DFT results

When C12H20OS4 (P-1) is calculated with r2SCAN+rVV10, the electron mass 5° off the [011] direction is 1.9 mₑ and the electron mass 10° off the [011̄] direction is 3.6 mₑ.